| compound | space group | system | method | remark | incompressibility [GPa] |
|---|---|---|---|---|---|
| CuNi₆Rh | Fm3̄m | - | DFT (r2SCAN) | - | 213 |
| PSc₃ | Cmcm | no spin | DFT (r2SCAN) | - | 78 |
| Sr2MnNi3Ge4 | P-4m2 | - | DFT (r2SCAN) | - | 86 |
| GeNiO₆Pt | P3̄1c | - | r²SCAN+U | - | 165 |
| Be₄P₂Te | P3m1 | - | r²SCAN+rVV10 | - | 83 |
| LiO₂Ti | Fddd | - | r²SCAN+U | - | 137 |
| Ag₂AlPd₂ | I4/mmm | - | DFT (r2SCAN) | - | 135 |
| MnSc3O7 | P21 | - | r²SCAN+U | - | 185 |
| Al₄CoIr₂ | R3̄m | - | DFT-PBEsol | - | 183 |
| As₂PSSc₄ | P2/m | - | DFT (r2SCAN) | - | 98 |
| Ga₄MnTi | P4/mmm | - | DFT (r2SCAN) | - | 90 |
| Cl₆Li₃Lu | C2 | - | DFT (r2SCAN) | - | 20 |
| Cu₂GeMgSe₄ | I4̄ | - | PET-OMAD-S (machine-learned potential) | - | 62 |
| C13H18N2O | P21 | - | r²SCAN+rVV10 | - | 11 |
| Y8GaP3Te4 | R-3m | - | r²SCAN+rVV10 | - | 73 |
| FeGa₂ | Fm3̄m | - | HSEsol | not the ground state; doubtful | 139 |